Computed values

ScMo [Imma] | r2SCAN | N(EF) 0.98 per eV per atom
Ba2TmMoO6 [I4/mmm] | r2SCAN+U | CBM effective mass 0.90 m0
La2Pt6P [C2/m] | r2SCAN | hyperbolic window width 0.00 eV | mean imaginary dielectric constant ε₂ due to interband transitions at wavelengths of 800 to 2500 nm 39
Zr5SnSi2 [I4/mcm] | r2SCAN (remark: metallic, and in good metals electrons carry most of the heat) | ratio of bulk modulus to shear modulus 1.73 | longitudinal acoustic velocity 5.81 km s⁻¹ | transverse acoustic velocity 3.32 km s⁻¹ | average speed of sound 3.69 km s⁻¹ | Debye temperature (ΘD) 402 K | κL,min 0.93 W/m-K
Li4TaNb3O12 [R3], W at the Ta position (WTa) | HSE06 (remark: further charges may be stable) | ZPL energy for hole capture by the 0 charge state 4.16 eV | Franck-Condon shift dFC for capture of a hole by a center of charge 0 0.97 eV | average phonon energy ⟨ħω⟩ for hole trapping at a defect of charge 0 86 meV | Huang–Rhys factor S (lower bound, hole capture, q = 0) 11.3 | classical hole capture barrier from the configuration coordinate diagram (initial charge 0) 2.62 eV | Eem (radiative h⁺ capture, initial charge 0) 3.19 eV
stannite Cu2HgSnS4 | r2SCAN | lowest antisite pair formation energy 0.22 eV
NdSBr [P21/c], evaluated at temperature T = 300 K | r2SCAN+rVV10 | intragranular κ_lat along the a axis (grain size 100 nm) 1.1 W/m-K | lattice contribution to the thermal conductivity along b within one grain of size 100 nm 1.9 W/m-K | grain-interior phonon thermal conductivity parallel to c at 100 nm grain size 1.8 W/m-K
Rb3Pb2Br2Cl5 [I4/mmm] | r2SCAN shifted to the HSE06 gap + SOC | ordinary index no at 589 nm (E ⊥ c) 2.10 | refractive index along the c axis at 589 nm 2.04
CaMn2Sb2 [P-3m1] | r2SCAN+rVV10 shifted to the HSE06 gap | calculated optical absorption onset relative to Eg 1.08 eV | energy at which direct absorption first reaches 10 per micrometre 2.30 eV | direct-transition absorption coefficient α(589 nm) 6.3 per μm | limiting efficiency of a 0.5-micrometre-thick solar cell based on the direct absorption spectrum 8.0 %
Ba3MoN4 [Pbca] | r2SCAN (remark: without LO-TO splitting) | highest phonon wavenumber at q = 0 (without LO–TO splitting) 860 cm^-1
Bi4V2O11 [P1] | HSE06 | calculated energy gap 4.1 eV
bcc Na(110) deposited on cubic Dy2O3(110) | r2SCAN+rVV10 | shortest nearest-neighbour distance across the interface 2.19 Å | interface dipole potential step ΔV 1.12 eV
C32H30O8S2 [P-1], 2 GPa | LDA (remark: doubtful) | CBM effective mass 3.65 m0
orthorhombic Ba2ZnBi2(010) deposited on cubic BaS(100) | r2SCAN+rVV10 | W_sep 0.413 J m⁻² | shortest nearest-neighbour distance across the interface 3.37 Å | interface dipole potential step ΔV 0.377 eV
SrGeIrO5 [C2/c] | r2SCAN | average Bader volume of Sr 16.0 Å3 | average Bader volume of Ge 7.9 Å3 | average Bader volume of Ir 12.5 Å3 | average Bader volume of O 13.2 Å3
Cu2MoCl6 [R3] | HLE17 | net magnetization 0.2 μB/atom
Ca2MnN2 [C2/m] | r2SCAN | elastic tensor component C44 39.5 GPa | elastic tensor component C55 51.3 GPa | elastic tensor component C66 47.5 GPa | elastic tensor component C15 14.5 GPa | elastic tensor component C25 -1.9 GPa | elastic tensor component C35 11.9 GPa
(010) CsZr4Ga2Sn2 surface [Cmmm] | r2SCAN | electron work function 1.6 eV
(100) Ru2NbIn surface [Fm-3m], top layer half a plane of Ru, then NbIn | r2SCAN | electron work function 3.6 eV
TaPdGe [Pnma] | r2SCAN | average Bader charge of Ta 1.14 e | average Bader charge of Pd -0.67 e | average Bader charge of Ge -0.46 e
Zr6Os7Ga16 [Fm-3m] | r2SCAN | per-atom electron population of the occupied Ga(4p) states 2.2 | gallium 4p band centre (filled states only, Fermi level at zero) -3.97 eV
Sr4SbAsO [I4mm], Sr monovacancy (VSr), Wyckoff position 4b at (0, 0.5, 0.16), most favourable chemical potential limit for the defect | r2SCAN+rVV10 with HSE06 band edges (remark: further charges may be stable) | defect formation energy with EF halfway between the VBM and CBM 0.97 eV
TaPNCl7 [P21/c] | HSE06 | calculated min. direct gap 4.42 eV | calculated Eg^SOC 4.35 eV | calculated spin-orbit-corrected direct band-gap energy 4.37 eV
MnNiPd6 [P4/mmm] | r2SCAN | principal component of the electric field gradient at the manganese site -0.08 ×10²¹ V/m² | asymmetry parameter η of the Mn EFG tensor 0.00 | Mn quadrupolar coupling magnitude 0.676 MHz | highest Mn NQR frequency 0.203 MHz | principal component of the electric field gradient at the nickel site 4.80 ×10²¹ V/m² | asymmetry parameter η of the Ni EFG tensor 0.00